Computed values

Formula; Symmetry; Functional; Result
Cs2FeCrS4; Fddd; r²SCAN+rVV10; "chromium electric field gradient (Vzz) 2.88 ×10²¹ V/m²; (Vxx − Vyy)/Vzz at the Cr site 0.21; magnitude of the Cr quadrupole coupling constant 10.4 MHz; position of the highest-frequency peak in the chromium NQR spectrum 5.25 MHz; sulfur electric field gradient (Vzz) -2.72 ×10²¹ V/m²; (Vxx − Vyy)/Vzz at the S site 0.87"
Li8As2Po; Immm; r2SCAN; "arsenic electric field gradient (Vzz) -3.38 ×10²¹ V/m²; (Vxx − Vyy)/Vzz at the As site 0.75; magnitude of the As quadrupole coupling constant 25.4 MHz; position of the highest-frequency peak in the arsenic NQR spectrum 13.8 MHz; polonium electric field gradient (Vzz) 7.67 ×10²¹ V/m²; (Vxx − Vyy)/Vzz at the Po site 0.90"